Simulation summary

BiZrO4 (space group P-1) / r2SCAN with the gap of HSE06, with independent particles / 633 nm k value of the film 0.00 / thin-film refractive index (n) at λ = 633 nm 2.40
Ca3Mg2Cu2As4 (space group P-3m1), for T = 600 K / r2SCAN meta-GGA / 50% thermal conductivity accumulation frequency at 100 nm grain size 75 cm^-1 / 90% thermal conductivity accumulation frequency at 100 nm grain size 140 cm^-1
ordered Cs1.5Na0.5ZnSn (space group Pm) / r2SCAN meta-GGA / CBM effective mass 0.80 m0
Na3ScPu2S6 (space group C2/m) / HSE06 hybrid DFT / calculated min. direct gap 2.49 eV
Hf3CoIn (space group P21/m) / r2SCAN meta-GGA / bulk resistivity times mean free path along the axis where the product is largest 50.3 ×10⁻¹⁶ Ω m²
BaEuI2Br2 (space group P2/c) / r2SCAN+rVV10 shifted to the HSE06 gap / refractive index extrapolated to infinite wavelength 1.81 / electronic part of the relative permittivity (ε_el) 3.29 / refractive index at 589 nm 1.85 / Δn (long-wavelength limit) 0.037 / refractive-index anisotropy at 589 nm 0.041 / Abbe value 30
PbSnS3 (space group Cmcm) / r2SCAN meta-GGA / volume per atom 23.7 Å³/atom
K3Ag3As2 (space group R-3m) / r2SCAN+rVV10 shifted to the HSE06 gap / calculated energy difference ΔE (absorption onset minus band gap) 0.01 eV / direct absorption edge (α = 10 μm⁻¹) 2.26 eV / coefficient of direct absorption for 589 nm light 8.3 per μm / limiting efficiency of a 0.5-micrometre-thick solar cell based on the direct absorption spectrum 29.3 %
FeNiCo2Ge8 (space group Immm) / r2SCAN meta-GGA / N(E) within ~0.4 eV of E_F 0.396 states/eV per atom / highest zone-center phonon frequency of the computed cell 363.1 cm^-1
MgCd4S3Te2 (space group Cm) / v2-sregTM / calculated band-gap energy 0.39 eV
RbPt2S3 (space group R-3m), Br incorporated on the S sublattice, optimal growth conditions for forming the defect / r2SCAN with HSE06 band edges / formation energy at the VBM for charge state +1 1.05 eV / formation energy at the VBM for charge state 0 2.28 eV / formation energy at the VBM for charge state -1 4.14 eV
Ac4Ir2Se (space group R-3m) / r2SCAN+rVV10 / number of electrons in occupied 6d states per Ac atom 2.0 / barycentre of the filled part of the Ac 6d band referenced to the Fermi energy -2.52 eV / number of electrons in occupied 5f states per Ac atom 0.3 / barycentre of the filled part of the Ac 5f band referenced to the Fermi energy -2.29 eV / number of electrons in occupied 5d states per Ir atom 8.0 / barycentre of the filled part of the Ir 5d band referenced to the Fermi energy -2.40 eV
Nb3Mo3Si2 (space group R32) / r2SCAN meta-GGA / shear modulus μ 124 GPa / E 315 GPa / Poisson coefficient 0.27 / calculated density 8.34 g/cm^3 / bulk modulus of elasticity 227 GPa / universal elastic anisotropy index 0.08
Sr2Hg2As3 (space group C2/m) / AM05 / N(E) within ~0.4 eV of E_F 0.073 states/eV per atom
Zr3Ge2 (space group P4/mbm) / optB88-vdW / bulk modulus 120 GPa
Ca2ZnAl2 (space group C2/m) / r2SCAN meta-GGA / bulk modulus 46 GPa